Calculated properties

amorphous Si87B13 oxynitride with 23% N | r2SCAN+rVV10 (remark: a learned potential made the glass) | harmonic specific heat at 500 K: 0.991 J g⁻¹ K⁻¹ | harmonic specific heat at 600 K: 1.06 J g⁻¹ K⁻¹
amorphous S₇₁As₂₉ | r2SCAN+rVV10 (remark: a learned potential made the glass) | harmonic specific heat at 100 K: 0.306 J g⁻¹ K⁻¹ | harmonic specific heat at 150 K: 0.393 J g⁻¹ K⁻¹ | harmonic specific heat at 200 K: 0.446 J g⁻¹ K⁻¹ | harmonic specific heat at 250 K: 0.480 J g⁻¹ K⁻¹ | harmonic specific heat at 300 K: 0.501 J g⁻¹ K⁻¹ | harmonic specific heat at 400 K: 0.525 J g⁻¹ K⁻¹